DFT results

1. AgRhF6 (P-1): r²SCAN elastic constant (C24) 5.4 GPa, elastic constant (C25) -7.5 GPa, elastic constant (C26) -1.6 GPa, elastic constant (C34) -8.0 GPa, elastic constant (C35) 6.3 GPa, elastic constant (C36) -1.5 GPa
2. In5Sn2Bi5 (C2/m): r2SCAN+rVV10 elastic constant (C46) 0.6 GPa
3. intermetallic CaMg$_2$Pd$_2$ (P4/mbm): r²SCAN elastic constant (C11) 121 GPa, elastic constant (C12) 53.9 GPa, elastic constant (C13) 53.5 GPa, elastic constant (C33) 79.2 GPa, elastic constant (C44) 26.0 GPa, elastic constant (C66) 27.4 GPa
4. niobium manganese phosphide (Nb$_5$Mn$_4$P$_4$) (I4/m): r²SCAN elastic constant (C11) 321 GPa, elastic constant (C12) 82.6 GPa, elastic constant (C13) 141 GPa, elastic constant (C33) 313 GPa, elastic constant (C44) 144 GPa, elastic constant (C66) 101 GPa
5. NiRhSe6 (P-1): r²SCAN elastic constant (C45) -0.9 GPa, elastic constant (C46) -5.8 GPa, elastic constant (C56) 0.0 GPa
6. Cu2Mn3O8 (C2/m): r2SCAN+U elastic constant (C11) 267 GPa, elastic constant (C12) 99.6 GPa, elastic constant (C13) 120 GPa, elastic constant (C22) 370 GPa, elastic constant (C23) 87.6 GPa, elastic constant (C33) 223 GPa
7. barium copper scandium telluride (BaCuScTe$_3$) (P2$_1$/m): r2SCAN+rVV10 elastic constant (C44) 23.4 GPa, elastic constant (C55) 18.6 GPa, elastic constant (C66) 36.7 GPa, elastic constant (C15) -3.6 GPa, elastic constant (C25) -2.0 GPa, elastic constant (C35) 3.4 GPa
8. intermetallic Sr$_2$ZnBi$_2$ (Pbcm): r2SCAN+rVV10 elastic constant (C44) 25.4 GPa, elastic constant (C55) 22.2 GPa, elastic constant (C66) 22.8 GPa
9. yttrium palladium gallium silicide (YPd$_2$GaSi) (P4/nmm): r²SCAN elastic constant (C11) 179 GPa, elastic constant (C12) 92.8 GPa, elastic constant (C13) 115 GPa, elastic constant (C33) 180 GPa, elastic constant (C44) 54.1 GPa, elastic constant (C66) 38.2 GPa
10. calcium manganese cobalt carbide (CaMnCoC$_2$) (I-4m2): r²SCAN elastic constant (C11) 284 GPa, elastic constant (C12) 42.1 GPa, elastic constant (C13) 70.3 GPa, elastic constant (C33) 164 GPa, elastic constant (C44) 28.5 GPa, elastic constant (C66) 147 GPa
11. intermetallic NiRh$_2$Pt$_5$ (Fmmm): r²SCAN elastic constant (C11) 411 GPa, elastic constant (C12) 190 GPa, elastic constant (C13) 137 GPa, elastic constant (C22) 338 GPa, elastic constant (C23) 190 GPa, elastic constant (C33) 398 GPa
12. Na2BeO2 (P21/c): r²SCAN elastic constant (C11) 99.1 GPa, elastic constant (C12) 33.2 GPa, elastic constant (C13) 51.9 GPa, elastic constant (C22) 115 GPa, elastic constant (C23) 49.0 GPa, elastic constant (C33) 86.8 GPa
13. La6Ru2Au (C2/m): r²SCAN elastic constant (C44) 22.4 GPa, elastic constant (C55) 17.6 GPa, elastic constant (C66) 12.4 GPa, elastic constant (C15) 3.7 GPa, elastic constant (C25) 0.6 GPa, elastic constant (C35) 2.4 GPa
14. intermetallic ZrTi$_4$Zn (P4/mmm): r²SCAN elastic constant (C11) 184 GPa, elastic constant (C12) 48.0 GPa, elastic constant (C13) 99.1 GPa, elastic constant (C33) 133 GPa, elastic constant (C44) 70.3 GPa, elastic constant (C66) 21.5 GPa
15. CdHO$_3$P (R-3): r²SCAN elastic constant (C15) 1.6 GPa
16. intermetallic Ni$_5$Pt$_3$ (P4/mmm): r²SCAN elastic constant (C11) 365 GPa, elastic constant (C12) 153 GPa, elastic constant (C13) 194 GPa, elastic constant (C33) 259 GPa, elastic constant (C44) 138 GPa, elastic constant (C66) 87.9 GPa